First-principles data

formula; space group; theory; result
triclinic C8H5F3N2O; P-1; HSE06; "theoretical min. direct gap 3.43 eV; bandgap calculated with spin–orbit coupling (SOC) 3.37 eV"
trigonal Rb3TlZn2F8; P-3m1; HSE06; "theoretical min. direct gap 5.50 eV; bandgap calculated with spin–orbit coupling (SOC) 5.14 eV; theoretical spin-orbit-corrected direct band-gap energy 5.36 eV"
rhombohedral Hg3Ga2S6; R3; HSE06; theoretical min. direct gap 1.75 eV
monoclinic RaSrSiS4; P21/m; HSE06; "theoretical min. direct gap 4.26 eV; bandgap calculated with spin–orbit coupling (SOC) 4.22 eV; theoretical spin-orbit-corrected direct band-gap energy 4.27 eV"
tetragonal AcCdCr2O8; I-4m2; HSE06; theoretical min. direct gap 1.81 eV
tetragonal AgZn2InTe4; I-42m; HSE06; "theoretical min. direct gap 1.52 eV; bandgap calculated with spin–orbit coupling (SOC) 1.24 eV"
orthorhombic ordered TlI0.25Br0.75; Cmmm; HSE06; "theoretical min. direct gap 2.49 eV; bandgap calculated with spin–orbit coupling (SOC) 2.20 eV; theoretical spin-orbit-corrected direct band-gap energy 2.20 eV"
Ag5Br2F5; P-1; r2SCAN; theoretical min. direct gap 0.17 eV